First-principles data

LaCaCsCl₆ (P312, trigonal) | DFT (PBEsol) | unit-cell volume: 334.3 Å³ | number of atoms in the cell: 9
AlB₄N₃P₂ (Imm2, orthorhombic) | optB88-vdW | unit-cell volume (Z = 2): 188.9 Å³
Sn₃Ge₁₁ (R3m, rhombohedral) | DFT (r2SCAN) | unit-cell volume (hexagonal axes, Z = 3): 1068 Å³ | volume per atom: 25.42 Å³
SrCs₂H₂F₂ (I4/mmm, tetragonal) | DFT (r2SCAN) | unit-cell volume: 354.5 Å³ | number of formula units Z: 2
rhombohedral graphite (carbon) (R3̄m, rhombohedral) | GFN1-xTB (tight binding) | unit-cell volume (hexagonal axes): 50.75 Å³ | number of atoms in the cell: 6
Mg₃NSb (Pm3̄m, cubic) | DFT (r2SCAN) | unit-cell volume (Z = 1): 81.97 Å³ | volume per atom: 16.39 Å³
Li₆Rb₅B₁₁O₂₂ (C2, monoclinic) | r2SCAN+rVV10 | unit-cell volume (Z = 2): 1068 Å³
ReUB₄ (P6̄, hexagonal) | DFT (r2SCAN) | unit-cell volume: 248.9 Å³ | number of formula units Z: 4